Computed values

1. In$_{3}$Au$_{2}$MgCa$_{2}$ (Cm): DFT (r2SCAN) reflectance (450 nm) 61 %, reflectance (550 nm) 59 %, reflectance (633 nm) 56 %, reflectance (650 nm) 55 %